Calculated properties

We ran PBEsol+U on nine-layer rhombohedral RuBaO$_{3}$ and found that its electronic dielectric constant is 17.7, its ionic permittivity is 35.9, its index of refraction (n) is 4.21, its birefringence Δn is 3.163, its reflectivity below the band gap is 0.379 and its electronic polarizability is 13.6 Å³ per formula unit.
When rhombohedral SiP$_{2}$Se$_{6}$ [R3] is calculated with r²SCAN and r²SCAN+rVV10, the electronic dielectric constant is 8.33, the ionic permittivity is 3.16, the index of refraction (n) is 2.89, the birefringence Δn is 0.811, the reflectivity below the band gap is 0.236 and the electronic polarizability is 37.1 Å³ per formula unit.